First-principles data

At the DFT-HSE06 level, cubic BiAuSr$_{2}$ (space group Fm$\bar{3}$m) shows a unit cell volume of 509.9 Å³ and a number of atoms in the cell of 16. At the PET-OMAD-S+D3(BJ) (machine-learned potential) level, In5NP4 (space group R3m) shows a unit cell volume (hexagonal axes, 30 atoms) of 680.7 Å³ and a volume per atom of 22.69 Å³. At the DFT-r2SCAN level, rhombohedral Pt$_{2}$IrNi (space group R3m) shows a unit cell volume (hexagonal axes) of 168.7 Å³ and a number of formula units Z of 3. According to MACE-MPA-0 (machine-learned potential), monoclinic Zn$_{4}$TeSe$_{3}$ (space group Cm) (remark: doubtful: this method may have relaxed the cell to another structure than the given one) has a unit-cell volume (16 atoms) of 461.6 Å³ and a volume per atom of 28.85 Å³. According to DFT-PBE, tetragonal HgNa$_{2}$O$_{2}$ (space group I4/mmm) has a cell volume (Z = 2) of 161.5 Å³ and a volume per atom of 16.15 Å³. At the PW91 level, hcp Pd (space group P6$_{3}$/mmc) shows a volume of the unit cell (2 atoms) of 30.71 Å³. According to DFT-r2SCAN, Sr2LaSbO6 (space group P21/c) has a unit-cell volume (Z = 2) of 302.0 Å³. At the DFT-PBEsol level, orthorhombic Sn$_{2}$Ag$_{3}$Ni$_{3}$ (space group Amm2) shows a cell volume (16 atoms) of 244.6 Å³ and a volume per atom of 15.29 Å³. According to DFT-PBEsol, tetragonal HgCaF$_{4}$ (space group P4/mmm) has a volume of the unit cell (Z = 1) of 82.77 Å³ and a volume per atom of 13.79 Å³. According to DFT-r2SCAN, orthorhombic GaScY$_{4}$Ge$_{2}$ (space group Cmcm) has a cell volume V (Z = 4) of 790.1 Å³. According to r2SCAN+U, cubic FeHgCs$_{2}$F$_{6}$ (space group Fm$\bar{3}$m) has a unit cell volume of 743.6 Å³, a number of formula units Z of 4 and a volume per atom of 18.59 Å³. According to DFT-PBEsol, triclinic GaAgCdSe$_{2}$S (space group P1) has a unit cell volume of 293.3 Å³ and a number of atoms in the cell of 12. According to MACE-MPA-0 (machine-learned potential), monoclinic VTiO$_{4}$ (space group P2$_{1}$/c) has a volume of the unit cell (Z = 2) of 126.7 Å³ and a volume per atom of 10.56 Å³. At the PET-MAD-S 1.6 (machine-learned potential) level, tetragonal In$_{4}$Cu (space group I4/mmm) (remark: doubtful: it relaxed to a cell whose proportions differ from the given one's by over 8%) shows a unit cell volume of 222.9 Å³ and a number of atoms in the cell of 10. At the DFT-PBE level, monoclinic K$_{6}$Si$_{2}$O$_{7}$ (space group P2$_{1}$/c) shows a conventional cell volume (30 atoms) of 532.6 Å³ and a volume per atom of 17.75 Å³. At the DFT-HSE06 level, ZrTaW2Ge2 (space group P4mm, No. 99) shows a unit cell volume (6 atoms) of 101.2 Å³.